DFT results

We ran r2SCAN meta-GGA on orthorhombic Ag5As (Amm2) and found that its rigidity modulus is 19.5 GPa, its elastic modulus is 54.7 GPa, its Poisson ratio is 0.41, its volumetric mass density is 9.62 g/cm³, its bulk modulus is 97.5 GPa and its Ranganathan–Ostoja-Starzewski anisotropy index is 0.46.
When Cd on Sn's site in rutile SnO2 (P42/mnm) is calculated with DD-RSH-CAM (remark: further charges may be stable), the full width at half maximum of the emission band at 300 K for electron capture at charge -1 is 0.53 eV.
We ran r2SCAN meta-GGA on AuIn2 (Fm-3m) and found that its avg. Bader vol. (Au) is 26.5 Å3 and its avg. Bader vol. (In) is 22.2 Å3.
When orthorhombic Nb5WMo6 (Immm) is calculated with r2SCAN meta-GGA, the imaginary part of the interband dielectric function at 0.5 eV is 40, the imaginary part of the interband dielectric function at 0.75 eV is 34, the imaginary part of the interband dielectric function at 1 eV is 30, the imaginary part of the interband dielectric function at 1.25 eV is 31, the imaginary part of the interband dielectric function at 1.5 eV is 32 and the imaginary part of the interband dielectric function at 2 eV is 20.
We ran r2SCAN+rVV10 on Cs2Ce2HfSe6 (C2/m) and found that its number of 5p electrons per cesium atom in filled states is 6.0, its barycentre of the filled part of the Cs 5p band referenced to the valence band edge E_v is -9.47 eV, its number of 5d electrons per cerium atom in filled states is 1.7, its number of 4f electrons per cerium atom in filled states is 1.2, its barycentre of the filled part of the Ce 4f band referenced to the valence band edge E_v is -0.22 eV and its number of 5d electrons per hafnium atom in filled states is 2.5.
We ran r2SCAN meta-GGA on monoclinic YAg2GeSe4 (Cm) and found that its small-sphere absorption in water over the 400–700 nm range is 6.6 μm²/μm³ and its small-sphere absorption in water over the 700–1350 nm range is 11 μm²/μm³.
We ran r2SCAN meta-GGA on hexagonal ReB2 and found that its Re 5d PDOS at E_F (states/eV/Re atom) is 0.46 and its B 2p PDOS at E_F (states/eV/B atom) is 0.058.
We ran r2SCAN+rVV10 on a (11-20)-oriented surface of trigonal SrCa2N2 (P-3m1) (7.9 Å film) and found that its surface energy σ is 1.2 J m⁻².